DFT results

KCaBrCl4 [Pnma, orthorhombic]
functional: HSEsol
remark: without LO-TO splitting
highest-frequency Γ mode without LO–TO splitting: 294 cm-1

MgMnTiS4 [Imma, orthorhombic]
functional: r2SCAN
electric field gradient (EFG) Vzz at magnesium nuclei: 0.33 ×10²¹ V/m²
electric field gradient asymmetry η at the magnesium nucleus: 0.84
unsigned quadrupole coupling constant (QCC) of Mg: 1.58 MHz
highest NQR transition frequency for Mg: 0.430 MHz
electric field gradient (EFG) Vzz at manganese nuclei: 2.54 ×10²¹ V/m²
electric field gradient asymmetry η at the manganese nucleus: 0.29

NiSi2(110)/ML arsenene contact
functional: r²SCAN+rVV10 with HSE06 band edges
remark: this method failed a lab check: a barrier's change between two contacts, against spectra
electron Schottky barrier: 0.675 eV
hole Schottky barrier: 1.43 eV

YZr6Sn4 [R-3m, rhombohedral]
functional: r2SCAN
yttrium 4d density of states at the Fermi energy per eV per yttrium atom: 0.85
zirconium 4d density of states at the Fermi energy per eV per zirconium atom: 1.15
tin 5s density of states at the Fermi energy per eV per tin atom: 0.013
tin 5p density of states at the Fermi energy per eV per tin atom: 0.21